Calculated properties

| formula | space group | experiment | theory | result |
|---|---|---|---|---|
| Ag2HgSiSeS3 | Cm | - | r²SCAN | electronic dielectric constant 7.26; ionic permittivity 6.54; n 2.69; refractive index anisotropy (Δn) 0.175; reflectivity below the band gap 0.210; electronic polarizability 29.9 Å³ per formula unit |
| CsGa(SeO3)2 | C2/m | - | r²SCAN | electronic dielectric constant 3.05; ionic permittivity 6.16; n 1.75; refractive index anisotropy (Δn) 0.119; reflectivity below the band gap 0.074; electronic polarizability 16.2 Å³ per formula unit |
| BaRhSbO6 | P312 | - | r2SCAN and HSE06 | electronic dielectric constant 4.67; ionic permittivity 7.92; n 2.16; refractive index anisotropy (Δn) 0.441; reflectivity below the band gap 0.135; electronic polarizability 18.2 Å³ per formula unit |
| Mg2Zn3SeS4 | I-4m2 | - | r²SCAN | electronic dielectric constant 4.81; ionic permittivity 2.97; n 2.19; refractive index anisotropy (Δn) 0.031; reflectivity below the band gap 0.140; electronic polarizability 28.6 Å³ per formula unit |
| PuH2CP2O6 | C2/m | - | HSE | electronic dielectric constant 3.27; n 1.81; refractive index anisotropy (Δn) 0.146; reflectivity below the band gap 0.083; electronic polarizability 14.4 Å³ per formula unit |
| MgGa2TeSe3 | P1 | - | r2SCAN and r2SCAN+rVV10 | electronic dielectric constant 6.39; ionic permittivity 2.82; n 2.53; refractive index anisotropy (Δn) 0.081; reflectivity below the band gap 0.188; electronic polarizability 28.8 Å³ per formula unit |
| rubidium hexafluorocobaltate(III) (Rb3CoF6) | C2/m | - | r2SCAN+U and HSE06 | electronic dielectric constant 2.14; ionic permittivity 4.84; n 1.46; refractive index anisotropy (Δn) 0.008; reflectivity below the band gap 0.035; electronic polarizability 12.0 Å³ per formula unit |
| NaH2PO4·2H2O | P212121 | refractive index 1.4629 (at 589 nm) | HSE | electronic dielectric constant 2.12; n 1.46; refractive index anisotropy (Δn) 0.046; reflectivity below the band gap 0.034; electronic polarizability 8.58 Å³ per formula unit |
| BaCuAs2O7 | P21/c | - | HSE | electronic dielectric constant 3.08; n 1.76; refractive index anisotropy (Δn) 0.073; reflectivity below the band gap 0.075; electronic polarizability 15.7 Å³ per formula unit |
| tetragonal spinel lithium zinc niobate | P4322 | - | r²SCAN | electronic dielectric constant 4.22 |
| ScIn(AsO4)2 | I-4m2 | - | r²SCAN | electronic dielectric constant 3.75; ionic permittivity 7.63; n 1.94; refractive index anisotropy (Δn) 0.139; reflectivity below the band gap 0.102; electronic polarizability 16.2 Å³ per formula unit |
| Ag2VO2(AsO4) | P-1 | - | r²SCAN | electronic dielectric constant 4.76; ionic permittivity 12.0; n 2.18; refractive index anisotropy (Δn) 0.176; reflectivity below the band gap 0.138; electronic polarizability 17.3 Å³ per formula unit |